First-principles data

Ca3Ga2Sb4 (space group C2/c, no. 15) | r2SCAN+rVV10 shifted to the HSE06 gap | calculated onset–gap separation (E_onset − E_gap): 0.99 eV | direct absorption onset at α = 10 μm⁻¹: 1.82 eV | α at 589 nm (direct transitions only): 17 per μm | ideal solar cell efficiency for a 0.5 μm thick absorber with direct absorption only: 2.6 %
FeCo3Ni3 (space group R3m, no. 160) | r2SCAN meta-GGA | ρ: 8.96 g/cm3 | E_hull (compound itself excluded from the hull): 89 meV/atom | cohesion energy: 4.68 eV per atom | Fermi-level density of states: 0.90 per eV per atom
La2NiPdSb2 (space group P-6m2, no. 187) | r2SCAN meta-GGA | La 5d contribution to N(EF) in states per eV per La atom: 0.49 | La 4f contribution to N(EF) in states per eV per La atom: 0.032 | Ni 3d contribution to N(EF) in states per eV per Ni atom: 0.079 | Pd 4d contribution to N(EF) in states per eV per Pd atom: 0.063 | Sb 5s contribution to N(EF) in states per eV per Sb atom: 0.001 | Sb 5p contribution to N(EF) in states per eV per Sb atom: 0.080
Th(SeO3)(SeO4) (space group P2_1/c, no. 14) | HSE06 hybrid DFT | calculated energy gap: 5.97 eV
CdMg2S2O (space group Cm, no. 8) | r2SCAN+D3(BJ) | average electron effective mass: 0.26 m_e
Cr3Al8 (space group C2/m, no. 12) | r2SCAN meta-GGA | density of states at the Fermi level: 0.37 per eV per atom
AgGaOS (space group P2_1/c, no. 14) | DFT (PBEsol) | average electron effective mass: 0.29 m_e
YGaF6 (space group Fm-3m, no. 225), CB electrons | HSE06 with spin–orbit coupling | thermoelectric power at room temperature and a carrier density of 1e+18 cm⁻³: -427 μV K⁻¹ | thermoelectric power at room temperature and a carrier density of 1e+19 cm⁻³: -234 μV K⁻¹ | thermoelectric power at room temperature and a carrier density of 1e+20 cm⁻³: -80 μV K⁻¹